DFT results

When La3AgSnS7 (No. 173) is calculated with r²SCAN (remark: signs depend on the cell's orientation), the ions' part of the Pockels coefficient (r13) is 1.14 pm/V, the ions' part of the Pockels coefficient (r51) is 0.07 pm/V, the ions' part of the Pockels coefficient (r33) is -0.77 pm/V and the ions' part of the Pockels coefficient (r41) is 0.08 pm/V.

We ran r²SCAN on Ca2AsPO7 (No. 8) (remark: signs depend on the cell's orientation) and found that its ions' part of the Pockels coefficient (r31) is 0.90 pm/V, its ions' part of the Pockels coefficient (r62) is 0.77 pm/V, its ions' part of the Pockels coefficient (r21) is 0.68 pm/V, its ions' part of the Pockels coefficient (r23) is -0.67 pm/V, its ions' part of the Pockels coefficient (r53) is 0.39 pm/V and its ions' part of the Pockels coefficient (r11) is 1.00 pm/V.

We ran r²SCAN on Y(HCO2)3 (R3m) (remark: signs depend on the cell's orientation) and found that its ions' part of the Pockels coefficient (r22) is -1.48 pm/V, its ions' part of the Pockels coefficient (r51) is -1.47 pm/V, its ions' part of the Pockels coefficient (r33) is 0.87 pm/V and its ions' part of the Pockels coefficient (r13) is -0.79 pm/V.

When RbBrO3 (No. 160) is calculated with r²SCAN (remark: signs depend on the cell's orientation), the ions' part of the Pockels coefficient (r33) is -1.33 pm/V, the ions' part of the Pockels coefficient (r51) is 0.01 pm/V, the ions' part of the Pockels coefficient (r13) is 0.20 pm/V and the ions' part of the Pockels coefficient (r22) is -0.03 pm/V.

We ran r²SCAN and r²SCAN+rVV10 on ZnIn2TeS3 (No. 1) (remark: signs depend on the cell's orientation) and found that its ions' part of the Pockels coefficient (r63) is -1.25 pm/V, its ions' part of the Pockels coefficient (r52) is -0.71 pm/V, its ions' part of the Pockels coefficient (r41) is -0.62 pm/V, its ions' part of the Pockels coefficient (r22) is -0.97 pm/V, its ions' part of the Pockels coefficient (r11) is -0.50 pm/V and its ions' part of the Pockels coefficient (r43) is -0.62 pm/V.

We ran r²SCAN and r²SCAN+rVV10 on CdZnTeSe (Cc) (remark: signs depend on the cell's orientation) and found that its ions' part of the Pockels coefficient (r23) is -0.56 pm/V, its ions' part of the Pockels coefficient (r13) is 0.56 pm/V, its ions' part of the Pockels coefficient (r42) is -0.41 pm/V, its ions' part of the Pockels coefficient (r51) is 0.40 pm/V, its ions' part of the Pockels coefficient (r11) is -0.11 pm/V and its ions' part of the Pockels coefficient (r31) is 0.03 pm/V.

When NaOCN (R3m) is calculated with r²SCAN (remark: signs depend on the cell's orientation), the ions' part of the Pockels coefficient (r33) is 0.32 pm/V, the ions' part of the Pockels coefficient (r51) is 0.52 pm/V, the ions' part of the Pockels coefficient (r22) is 0.18 pm/V and the ions' part of the Pockels coefficient (r13) is 0.19 pm/V.

When minyulite (KAl2(PO4)2(OH)·4H2O) is calculated with r²SCAN and r²SCAN+rVV10 (remark: signs depend on the cell's orientation), the ions' part of the Pockels coefficient (r42) is -2.32 pm/V, the ions' part of the Pockels coefficient (r51) is -1.23 pm/V, the ions' part of the Pockels coefficient (r23) is -0.68 pm/V, the ions' part of the Pockels coefficient (r13) is -0.81 pm/V and the ions' part of the Pockels coefficient (r33) is -0.47 pm/V.

We ran r²SCAN and r²SCAN+rVV10 on PbSnTe2 (No. 160) (remark: signs depend on the cell's orientation) and found that its ions' part of the Pockels coefficient (r33) is -15.7 pm/V, its ions' part of the Pockels coefficient (r51) is -5.47 pm/V, its ions' part of the Pockels coefficient (r13) is -3.41 pm/V and its ions' part of the Pockels coefficient (r22) is -0.08 pm/V.

When BaAg2SiSe4 (No. 23) is calculated with r²SCAN and r²SCAN+rVV10 (remark: signs depend on the cell's orientation), the ions' part of the Pockels coefficient (r41) is -2.31 pm/V, the ions' part of the Pockels coefficient (r52) is -2.19 pm/V and the ions' part of the Pockels coefficient (r63) is -1.25 pm/V.

When InAl3As4 (P-43m) is calculated with r²SCAN (remark: signs depend on the cell's orientation), the ions' part of the Pockels coefficient (r41) is 0.54 pm/V.

When 4H-SnSe2 is calculated with r²SCAN and r²SCAN+rVV10 (remark: signs depend on the cell's orientation), the ions' part of the Pockels coefficient (r51) is 0.14 pm/V, the ions' part of the Pockels coefficient (r13) is 0.12 pm/V and the ions' part of the Pockels coefficient (r33) is 0.28 pm/V.

We ran r²SCAN on LiMgAlH6 (No. 150) (remark: signs depend on the cell's orientation) and found that its ions' part of the Pockels coefficient (r41) is -0.31 pm/V and its ions' part of the Pockels coefficient (r11) is -0.14 pm/V.

When CuGa5S8 (No. 111) is calculated with r²SCAN (remark: signs depend on the cell's orientation), the ions' part of the Pockels coefficient (r41) is 0.74 pm/V and the ions' part of the Pockels coefficient (r63) is -0.05 pm/V.

We ran r²SCAN on Bi2Cu2O2SeS (No. 99) (remark: signs depend on the cell's orientation) and found that its ions' part of the Pockels coefficient (r33) is 4.46 pm/V, its ions' part of the Pockels coefficient (r13) is 1.87 pm/V and its ions' part of the Pockels coefficient (r51) is 1.14 pm/V.

When Sr(OH)Cl (P63mc) is calculated with r²SCAN (remark: signs depend on the cell's orientation), the ions' part of the Pockels coefficient (r33) is -2.07 pm/V, the ions' part of the Pockels coefficient (r13) is 0.58 pm/V and the ions' part of the Pockels coefficient (r51) is 0.33 pm/V.

When ZnTiAs2O6 (No. 8) is calculated with r²SCAN (remark: signs depend on the cell's orientation), the ions' part of the Pockels coefficient (r33) is -4.94 pm/V, the ions' part of the Pockels coefficient (r11) is 3.18 pm/V, the ions' part of the Pockels coefficient (r62) is -1.01 pm/V, the ions' part of the Pockels coefficient (r21) is 0.08 pm/V, the ions' part of the Pockels coefficient (r51) is -0.60 pm/V and the ions' part of the Pockels coefficient (r13) is 0.60 pm/V.

When Zn2(BO3)(OH) (No. 4) is calculated with r²SCAN (remark: signs depend on the cell's orientation), the ions' part of the Pockels coefficient (r32) is -0.74 pm/V, the ions' part of the Pockels coefficient (r12) is -0.83 pm/V, the ions' part of the Pockels coefficient (r43) is -0.44 pm/V, the ions' part of the Pockels coefficient (r63) is -0.22 pm/V, the ions' part of the Pockels coefficient (r22) is -0.70 pm/V and the ions' part of the Pockels coefficient (r52) is -0.09 pm/V.

When Mg5Te4S (I-4m2) is calculated with r²SCAN and r²SCAN+rVV10 (remark: signs depend on the cell's orientation), the ions' part of the Pockels coefficient (r13) is -0.46 pm/V and the ions' part of the Pockels coefficient (r51) is -0.54 pm/V.

When TiPtSi (No. 216) is calculated with r²SCAN (remark: signs depend on the cell's orientation), the ions' part of the Pockels coefficient (r41) is -0.48 pm/V.

We ran r²SCAN on SrCaLaSbO6 (No. 7) (remark: signs depend on the cell's orientation) and found that its ions' part of the Pockels coefficient (r23) is -1.88 pm/V, its ions' part of the Pockels coefficient (r42) is -1.58 pm/V, its ions' part of the Pockels coefficient (r13) is 1.53 pm/V, its ions' part of the Pockels coefficient (r51) is 1.38 pm/V, its ions' part of the Pockels coefficient (r11) is 1.34 pm/V and its ions' part of the Pockels coefficient (r31) is -1.00 pm/V.

We ran r²SCAN and r²SCAN+rVV10 on Cs2TeO3 (P321) (remark: signs depend on the cell's orientation) and found that its ions' part of the Pockels coefficient (r11) is -1.66 pm/V and its ions' part of the Pockels coefficient (r41) is -1.06 pm/V.

When Zn2SnO4 (P4122) is calculated with r²SCAN (remark: signs depend on the cell's orientation), the ions' part of the Pockels coefficient (r41) is 0.05 pm/V.

When ZnBe2Te3 (No. 9) is calculated with r²SCAN (remark: signs depend on the cell's orientation), the ions' part of the Pockels coefficient (r33) is 0.47 pm/V, the ions' part of the Pockels coefficient (r21) is 0.27 pm/V, the ions' part of the Pockels coefficient (r62) is 0.32 pm/V, the ions' part of the Pockels coefficient (r11) is -0.36 pm/V, the ions' part of the Pockels coefficient (r51) is -0.20 pm/V and the ions' part of the Pockels coefficient (r23) is -0.20 pm/V.